Crystal	Symmetry	Functional	Result
RbScTe2	P-3m1	MS2	volume of the conventional unit cell (4 atoms) 137.8 Å³; volume per atom 34.45 Å³
Mo4Pd4AgAu3	C2	PBEsol	volume of the conventional unit cell (Z = 2) 366.5 Å³
monoclinic Zn₂SiMoO₇	Cm	PBEsol	volume of the conventional unit cell (22 atoms) 265.1 Å³
monoclinic TaNbMo₂	P2/m	revPBE	volume of the conventional unit cell 68.37 Å³; number of atoms in the cell 4
cubic Cs₃RbS	Pm3̄m	r²SCAN+rVV10	volume of the conventional unit cell 337.8 Å³; number of formula units Z 1
Cu3AsS3Se	Cm	PBEsol	volume of the conventional unit cell 299.2 Å³; number of atoms in the cell 16; volume per atom 18.70 Å³
Ba2SrWO6	C2/m	PBE0	volume of the conventional unit cell 315.2 Å³; number of atoms in the cell 20
hexagonal Mo₄ZnGeC₂	P6̄m2	PBEsol	volume of the conventional unit cell 103.9 Å³; number of atoms in the cell 8; volume per atom 12.98 Å³